DFT results

PBE0+SOC run on RbMgTlF4 [I4mm], +1.2% (001) biaxial strain finished: calculated band gap = 5.88 eV
hybrid DFT (HSE06) run on K2TlNpTe4 [P2/m] finished: calculated band gap = 0.00 eV
hybrid DFT (HSE06) run on Cs2PtI4 [I4/mmm] finished: calculated band gap = 2.48 eV
rVV10 run on goslarite (ZnSO4·7H2O) finished: calculated band gap = 4.57 eV
DFT-PBEsol run on Fe2InSi [P4/mmm], non-spin-polarized finished: calculated band gap = 0.00 eV
hybrid DFT (HSE06) run on HfTi5C6 [C2/m] finished: calculated band gap = 0.00 eV
DFT (r2SCAN) run on CaMgAl [Cmcm] finished: calculated band gap = 0.00 eV
hybrid DFT (HSE06) run on GdCu(SeO3)2Cl [P-1] finished: calculated band gap = 3.65 eV
hybrid DFT (HSE06) run on Be2AlO2N [R3m] finished: calculated band gap = 6.84 eV
hybrid DFT (HSE06) run on BaTc2O8 [C2/m] finished: calculated band gap = 4.58 eV
DFT-PBEsol run on TiIrCuIn [F-43m], -1.6% (111) biaxial strain finished: calculated band gap = 0.00 eV
SCAN run on Ba2Cd2P2O [I4/mmm], at the lattice parameters of Ba2Sr2P2O finished: calculated band gap = 0.00 eV
M06-HF run on CdHg2Zn2S5 [R3m] finished: calculated band gap = 6.01 eV
PBEsol+DMFT run on Sc2FeCo [P4/mmm] finished: calculated band gap = 0.00 eV
hybrid DFT (HSE06) run on K2HgNp3O12 [C2/m] finished: calculated band gap = 2.67 eV
hybrid DFT (HSE06) run on C10H10N2O8S2Zn [P-1] finished: calculated band gap = 3.91 eV